{"compound": "Ti12ZnGa3", "space_group": "P4/mmm, no. 123", "method": "r2SCAN meta-GGA", "electrons per atom (filled shells, Ti 3d)": 3.0, "band centre from the Fermi level (filled shells, Ti 3d) [eV]": -1.26, "electrons per atom (filled shells, Zn 3d)": 9.9, "band centre from the Fermi level (filled shells, Zn 3d) [eV]": -7.02, "electrons per atom (filled shells, Ga 4s)": 1.2, "band centre from the Fermi level (filled shells, Ga 4s) [eV]": -7.05}
{"compound": "Na3BaCa2BiSb2", "space_group": "Amm2, no. 38", "method": "r2SCAN+rVV10 shifted to the HSE06 gap", "calculated onset above band gap [eV]": 0.48, "onset of direct absorption at 10 per μm [eV]": 2.06, "direct absorption at 589 nm [per μm]": 11, "efficiency of an ideal solar cell 0.5 μm thick by direct absorption [%]": 21.3}
{"compound": "stannite Cu2ZnGeS4", "space_group": "I-42m, no. 121", "system": "zinc-site vanadium, 1-in-4 replacement", "method": "r2SCAN meta-GGA", "remark": "doubtful: the moment doesn't fit the electron count, so bands are partly filled on this k-mesh", "net spin moment of the cell [μB]": 2.767, "largest spin moment on one atom [μB]": 2.018}
{"compound": "amorphous HfO2–crystalline Ta3ZrN4 interface", "method": "r2SCAN meta-GGA", "remark": "a learned potential made the glass; this method failed its lab check", "effective work function [eV]": 4.550}
{"compound": "(100) Ca5Al2Bi6 surface", "space_group": "Pbam, no. 55", "system": "top layer Bi, then Ca (out of CaBi2), Al, Ca, Bi, Ca, Bi, 2 Bi (out of CaBi2) and Ca", "method": "r2SCAN+rVV10", "outer atoms move out from slab middle (Bi) [Å]": -0.02}
{"compound": "ZrNb2C2", "space_group": "Immm, no. 71", "method": "r2SCAN meta-GGA", "plasma frequency [eV]": 4.06, "rms Fermi velocity [×10⁵ m/s]": 5.56, "resistivity times mean free path [×10⁻¹⁶ Ω m²]": 17.4, "lowest plasma frequency [eV]": 2.50, "highest plasma frequency [eV]": 4.85, "resistivity times mean free path along best axis [×10⁻¹⁶ Ω m²]": 13.6}
{"compound": "RbKAlF5", "space_group": "Pmmm, no. 47", "method": "PET-MAD-S 1.6 (machine-learned potential)", "volume [Å³ per atom]": 17}
{"compound": "ordered Sr0.5Ca0.5Ni2Sn", "space_group": "P-6m2, no. 187", "method": "HSE06 hybrid DFT", "energy of formation [eV per atom]": -0.4}
{"compound": "Pr2Be2GeO7", "space_group": "P-421m", "method": "r2SCAN meta-GGA", "rms displacement along one axis at 298 K (Pr) [Å]": 0.063, "rms displacement along one axis at 298 K (Be) [Å]": 0.073, "rms displacement along one axis at 298 K (Ge) [Å]": 0.057, "rms displacement along one axis at 298 K (O) [Å]": 0.075}
{"compound": "YZr2Al2", "space_group": "P4/mbm, no. 127", "method": "r2SCAN meta-GGA", "shear modulus [GPa]": 62.5, "Young's modulus [GPa]": 153, "Poisson ratio": 0.22, "density [g/cm³]": 4.91, "hydrostatic bulk modulus [GPa]": 90.5, "universal anisotropy index": 0.25}
{"compound": "Sc3RhO6", "space_group": "R-3", "system": "at 300 K", "method": "r2SCAN meta-GGA", "lattice thermal conductivity (a) [W/(m K)]": 17, "lattice thermal conductivity (b) [W/(m K)]": 17, "lattice thermal conductivity (c) [W/(m K)]": 16}
{"compound": "TiO(IO3)2", "space_group": "Cmc21, no. 36", "method": "r2SCAN+rVV10 and r2SCAN", "largest shear thickness coupling k2 [%]": 2.0, "largest clamped film e31f [C/m²]": 0.54, "largest harvesting figure [GPa]": 2.4}